First-principles data

Compound  Symmetry  System  Method  Result  measured
monoclinic Ca2ZnGa3  No. 8  -  r²SCAN  E_above_hull 0.0 meV/atom; atomisation energy per atom 2.91 eV per atom; density of states at the Fermi level 0.31 per eV per atom; γ_bare 4.38 mJ/(mol K²); density ρ 4.73 g/cm3  -
monoclinic YFeSc2O6  No. 7  -  PET-OMat, harmonic, on a structure that the potential relaxed and DFT didn't  MLIP ratio of the top to the bottom of the first phonon gap (1 if gapless) 1; vibrational zero-point energy calculated with a machine learning force field 62.1 meV/atom; S_vib (298 K, MLIP) 188 J/(mol K)  -
clinopyroxene CaMgGe2O6  -  -  r²SCAN  50 K vibrational entropy 7 J/(mol K); 100 K vibrational entropy 36 J/(mol K); 200 K vibrational entropy 110 J/(mol K); 298 K vibrational entropy 175 J/(mol K); 600 K vibrational entropy 320 J/(mol K); 1000 K vibrational entropy 440 J/(mol K)  -
high-pressure clinoenstatite (MgSiO3)  C2/c  -  r²SCAN  constant-volume heat capacity at 50 K 4.0 J/(mol K); constant-volume heat capacity at 100 K 22.0 J/(mol K); constant-volume heat capacity at 200 K 57.5 J/(mol K); constant-volume heat capacity at 298 K 80.0 J/(mol K); constant-volume heat capacity at 600 K 108.5 J/(mol K); constant-volume heat capacity at 1000 K 118.0 J/(mol K)  MgSiO3 (I): heat capacity 81.927 J/(mol K) (single crystal, 298.15 K)
monoclinic WNb3S7Te  No. 6  -2.4% (001) biaxial strain  PBEsol+DMFT  electronic specific-heat coefficient γ 20.46 mJ/(mol K²)  -
trigonal La2Ag6Zn  No. 164  -  r²SCAN  E_above_hull 77 meV/atom; atomisation energy per atom 3.15 eV per atom; density of states at the Fermi level 0.62 per eV per atom; γ_bare 13.14 mJ/(mol K²); density ρ 8.42 g/cm3  -
hexagonal V2RhC  No. 194  -  PBEsol+DMFT  electronic specific-heat coefficient γ 9.532 mJ/(mol K²)  -
monoclinic SiSeS  No. 14  -  r2SCAN+rVV10  constant-volume heat capacity at 50 K 18.9 J/(mol K); constant-volume heat capacity at 100 K 35.4 J/(mol K); constant-volume heat capacity at 200 K 54.3 J/(mol K); constant-volume heat capacity at 298 K 63.3 J/(mol K); constant-volume heat capacity at 600 K 71.4 J/(mol K); constant-volume heat capacity at 1000 K 73.5 J/(mol K)  -
hexagonal Ti3ZnN  No. 194  -  r²SCAN  E_above_hull 101 meV/atom; atomisation energy per atom 4.97 eV per atom; density of states at the Fermi level 0.30 per eV per atom; γ_bare 3.55 mJ/(mol K²); density ρ 5.43 g/cm3  -
tetragonal Ba2ScAg3Sb4  No. 115  -  r2SCAN+rVV10  E_above_hull 94 meV/atom; atomisation energy per atom 3.64 eV per atom; density of states at the Fermi level 0.45 per eV per atom; γ_bare 10.5 mJ/(mol K²); density ρ 6.77 g/cm3; SOC-corrected formation energy -0.701 eV per atom  -
monoclinic Co2FeSe4  No. 12  -  r²SCAN  E_above_hull 64 meV/atom; atomisation energy per atom 3.76 eV per atom; density of states at the Fermi level 0.27 per eV per atom; γ_bare 4.41 mJ/(mol K²); density ρ 6.67 g/cm3  -
AgCu2SbO4  Pm  -  PET-OMat, harmonic, at constant volume, on a structure that the potential relaxed and DFT didn't  constant-volume heat capacity CV at 298 K (MLIP, harmonic approximation) 162.4 J/(mol K)  -
monoclinic indium niobate (InNbO4)  -  -  PET-OMAD-S (machine-learned potential)  lowest optical-branch frequency at the BZ center (negative for an imaginary mode) 113.5 cm⁻¹; direction-averaged CLTE at 300 K 3.870 10⁻⁶/K; Gruneisen gamma at 300 K 0.736; CP(T = 300 K) 115.68 J/(mol K); S_298.15 115.92 J/(mol K)  -
CaSn3Te4  Pm-3m  -  PET-OMAD-S (machine-learned potential)  direction-averaged CLTE at 300 K 20.52 10⁻⁶/K; Gruneisen gamma at 300 K 1.906; CP(T = 300 K) 202.88 J/(mol K); S_298.15 386.64 J/(mol K)  -
monoclinic BaC2O4·2H2O  No. 14  -  r2SCAN+rVV10  50 K vibrational entropy 20 J/(mol K); 100 K vibrational entropy 64 J/(mol K); 200 K vibrational entropy 142 J/(mol K); 298 K vibrational entropy 204 J/(mol K); 600 K vibrational entropy 347 J/(mol K); 1000 K vibrational entropy 477 J/(mol K)  -
tetragonal Co3IrGa4  No. 139  -  r²SCAN  E_above_hull 33 meV/atom; atomisation energy per atom 4.33 eV per atom; density of states at the Fermi level 0.28 per eV per atom; γ_bare 5.20 mJ/(mol K²); density ρ 10.9 g/cm3; SOC-corrected formation energy -0.243 eV per atom  -